DFT results

At the rev-vdW-DF2 level, orthorhombic Zn₃ScS₄ (space group No. 65) shows a unit cell volume of 274.2 Å³ and a number of formula units Z of 2.
According to r²SCAN+rVV10, monoclinic GaSnS₃ (space group No. 4) has a unit cell volume of 229.6 Å³, a number of formula units Z of 2 and a volume per atom of 22.96 Å³.
According to PET-OMat-S (machine-learned potential), CsInMo2O8 (space group P-3m1) has a unit cell volume (Z = 1) of 257.5 Å³ and a volume per atom of 21.46 Å³.
At the r2SCAN level, hexagonal CaCu₂Al (space group No. 194) shows a unit cell volume of 153.0 Å³, a number of formula units Z of 2 and a volume per atom of 19.13 Å³.
At the vdW-DF-cx level, orthorhombic WMoTe₄ (space group No. 59) shows a unit cell volume of 306.6 Å³, a number of atoms in the cell of 12 and a volume per atom of 25.55 Å³.
According to LAK, cubic indium arsenide (space group No. 216) has a unit cell volume (8 atoms) of 240.8 Å³.
According to r²SCAN+D3(BJ), trigonal Ca₂PbI₆ (space group No. 162) has a unit cell volume (Z = 1) of 373.3 Å³.
According to HSE12s, tetragonal Na₂SrSnTe₄ (space group No. 121) has a unit cell volume (Z = 2) of 520.7 Å³ and a volume per atom of 32.55 Å³.
At the r2SCAN level, HfZrBeGe3Se (space group Cmcm) shows a unit cell volume of 491.7 Å³ and a number of atoms in the cell of 28.
At the r2SCAN level, orthorhombic Ta₂NiSi (space group No. 38) shows a unit cell volume of 117.8 Å³ and a number of atoms in the cell of 8.
According to PBEsol, triclinic Ag₅Cu₂Au (space group No. 1) has a unit cell volume of 248.8 Å³ and a number of atoms in the cell of 16.
According to PBEsol, villiaumite (sodium fluoride) has a unit cell volume of 99.60 Å³, a number of formula units Z of 4 and a volume per atom of 12.45 Å³.
According to PBEsol, orthorhombic Hf₂ZrCN₂ (space group No. 69) has a unit cell volume of 284.2 Å³ and a number of formula units Z of 4.
At the HSE06+D3 level, monoclinic Ba₂V₂Te₂O₁₁ (space group No. 11) shows a unit cell volume (Z = 2) of 534.5 Å³.
At the PBEsol level, monoclinic Be₂Si₂P₃As (space group No. 5) shows a unit cell volume of 272.1 Å³, a number of formula units Z of 2 and a volume per atom of 17.01 Å³.
At the r²SCAN+SOC level, CaZrP2 (space group R-3m) shows a unit cell volume (hexagonal axes, 12 atoms) of 255.6 Å³.
At the HSE06+D3 level, triclinic C₉H₆FNO₃S (space group No. 2) shows a unit cell volume of 452.4 Å³ and a number of formula units Z of 2.
According to MACE-MPA-0 (machine-learned potential), orthorhombic calcium orthogermanate (space group No. 55) has a unit cell volume (Z = 2) of 171.8 Å³ and a volume per atom of 12.27 Å³.
According to r2SCAN, hexagonal Y₂CuSi₃ (space group No. 191) has a unit cell volume of 224.4 Å³, a number of atoms in the cell of 12 and a volume per atom of 18.70 Å³.
According to r²SCAN+rVV10, Cu3SeS2 (space group Cmcm) has a unit cell volume (24 atoms) of 423.6 Å³.
At the r²SCAN+SOC level, tetragonal ZnRhSi₂ (space group No. 129) shows a unit cell volume (Z = 2) of 116.1 Å³ and a volume per atom of 14.51 Å³.
According to r²SCAN+rVV10, monoclinic Na₃LiPtO₄ (space group No. 8) has a unit cell volume (Z = 2) of 222.4 Å³.
According to r2SCAN, AuTl2Sn3 (space group Cm) has a unit cell volume (Z = 2) of 336.2 Å³.
According to r²SCAN+rVV10, trigonal EuZn₂As₂ (space group No. 164) has a unit cell volume (5 atoms) of 106.4 Å³.
According to LDA, chalcopyrite copper aluminum ditelluride has a unit cell volume of 416.1 Å³, a number of formula units Z of 4 and a volume per atom of 26.00 Å³.
According to MS2, antiperovskite Mn₃ZnN has a unit cell volume (Z = 1) of 59.86 Å³.
According to PBEsol, tetragonal CaIr₂SiGe (space group No. 129) has a unit cell volume (10 atoms) of 170.6 Å³.
At the PBE level, orthorhombic Ti₃Rh₅ (space group No. 65) shows a unit cell volume of 234.4 Å³ and a number of formula units Z of 2.
According to PBE, ZrSiC2 (space group R3m) has a unit cell volume (hexagonal axes, Z = 3) of 161.4 Å³ and a volume per atom of 13.45 Å³.
At the r2SCAN level, cubic perovskite strontium germanate shows a unit cell volume (5 atoms) of 55.15 Å³.
At the PBEsol level, monoclinic BaAgPSe₃ (space group No. 11) shows a unit cell volume (Z = 2) of 285.4 Å³.
At the r²SCAN+U level, monoclinic FeSiO₂(OH)₂ (space group No. 6) shows a unit cell volume (8 atoms) of 60.16 Å³.